When SrCa2F6 in Immm, orthorhombic is calculated with r²SCAN+rVV10, the unit cell volume (18 atoms) is 254.3 Å³. When MnCu2Sb in Fm-3m is calculated with PBEsol, the unit cell volume is 237.0 Å³ and the number of atoms in the cell is 16. We ran rev-vdW-DF2 on GaSe in C2/m and found that its unit cell volume is 199.1 Å³ and its number of formula units Z is 4. We ran r2SCAN on Cs3Pb3BiSb2 in P3m1 and found that its unit cell volume (Z = 1) is 398.8 Å³ and its volume per atom is 44.31 Å³.